Simulation summary

r²SCAN+rVV10 run on amorphous Ge40Te37Se23 (remark: a learned potential made the glass; this method failed its lab check; its conductivities tend to be low) finished: AF thermal conductivity at 100 K = 0.140 W/mK, AF thermal conductivity at 150 K = 0.147 W/mK, AF thermal conductivity at 200 K = 0.149 W/mK, AF thermal conductivity at 250 K = 0.151 W/mK, AF thermal conductivity at 400 K = 0.152 W/mK, AF thermal conductivity at 500 K = 0.152 W/mK
r2SCAN meta-GGA run on NaMg₂AlF₈ (space group Cmmm, #65) finished: magnitude of C_Q(Mg) = 3.88 MHz, position of the highest-frequency peak in the magnesium NQR spectrum = 1.12 MHz, electric field gradient V_zz at Al = 1.57 ×10²¹ V/m², Al quadrupolar asymmetry parameter η_Q = 0.16, magnitude of C_Q(Al) = 5.58 MHz, position of the highest-frequency peak in the aluminum NQR spectrum = 1.66 MHz
r2SCAN meta-GGA run on Sn2TaNbS4 (space group P-6m2) finished: N(E_F) = 0.27 per eV per atom
CCSD(T) embedded in RPA+ run on hexagonal BN, diffusion of interstitial Zn, charge state +2 (remark: this method missed its lab check) finished: migration barrier in the (0 0 1) plane = 0.35 eV
HSE06 hybrid DFT run on NbCo₂Te₃ (space group P2₁/m, #11), nanosheet, 2 layers thick (remark: doubtful: differences from other cells or methods may come from unequal k-meshes, smearings or other settings) finished: spin polarisation near the Fermi level = 58.29 %
r²SCAN+rVV10 run on ZnInAlSe₄ (space group I4̄, #82), temperature: 600 K finished: third-order anharmonic force in classically sampled thermal configurations as a percent of the harmonic force = 26, 100 × τ_4ph⁻¹/τ_total⁻¹ for heat-carrying modes = 16, 100 × κ_C/(κ_P + κ_C) = 4
r2SCAN meta-GGA run on C-type Tb₂O₃ finished: electron Fröhlich parameter α_e = 1.85, polaron binding energy for electrons = 131 meV, effective mass of the electron polaron = 0.72 mₑ, average LO phonon energy = 69 meV
r2SCAN meta-GGA run on TaRu₃Ga₂ (space group P4/mmm, #123) finished: 400–700 nm absorption cross section per volume of a sphere in water in the small-particle limit = 8.0 μm²/μm³, 700–1350 nm absorption cross section per volume of a sphere in water in the small-particle limit = 5.3 μm²/μm³